Calculated properties

Formula; Space group; Method; Remark; Result
Ca3Zn7Si5; I4mm; r2SCAN; -; total spin moment 0.00 μB/formula unit
SrIrAs; Pnma; r2SCAN+rVV10; -; total spin moment per formula unit 0.00 μB
K2BaOsO5; Immm; r2SCAN; -; net magnetic moment 0.00 μB per formula unit
Ti3Ge2N2; P63/mmc; r2SCAN; -; magnetic moment 0.00 μB per formula unit
Sr3Ag2S4; R-3m; r2SCAN+rVV10; -; total spin moment 0.00 μB per formula unit
La2Ta3Nb3O18; P-6; r2SCAN; -; net magnetic moment 0.00 μB per formula unit
TiNbVSn; Pmmm; PBE; -; total spin moment 0.00 μB/formula unit
NbS2; P-6m2; r2SCAN+rVV10; -; total magnetic moment per formula unit 0.00 μB
Hf2Fe3Si; P63/mmc; r2SCAN; -; magnetic moment per formula unit 4.43 μB
NdIrInAl2Ga2; P-4m2; PBEsol; another spin order may be lower; total spin moment 3.35 μB/formula unit
Ba4AmIr3O12; C2/m; r2SCAN; -; magnetic moment per formula unit 0.00 μB
NaCl-type LaSe; -; r2SCAN+rVV10; -; magnetic moment per formula unit 0.00 μB
Fe4Co3Ni; Im-3m; RPBE; -; net moment 17.15 μB/formula unit
Ti2NbC3; Pnma; r2SCAN; -; total spin moment 0.00 μB/formula unit
FeAlSi2; Cmce; r2SCAN; -; magnetic moment per formula unit 0.00 μB
Zr3FeAl3Si2; P-62m; r2SCAN; -; net magnetisation per formula unit 0.00 Bohr magnetons
LaScF6; Fm-3m; r2SCAN; -; magnetic moment per formula unit 0.00 μB
ScTi15O32; I-4m2; r2SCAN; -; net moment per formula unit 0.00 μB
NiIr2Zn; C2/m; r2SCAN; -; magnetic moment 1.27 μB/formula unit
CsGdSe4; P4/nbm; r2SCAN+rVV10; -; net magnetic moment 0.00 μB per formula unit
PbCN2; Pnma; r2SCAN; -; total spin moment 0.00 μB/formula unit
MnCr2Co6Ge3; C2/m; N12; another spin order may be lower; total spin moment 13.00 μB per formula unit
Tl2LiMnH6; P-3m1; r2SCAN; another spin order may be lower; magnetic moment 2.0 μB/formula unit
Tb3Mg2B4; P-3m1; r2SCAN+rVV10; 4f moments left out; magnetic moment 0.00 μB per formula unit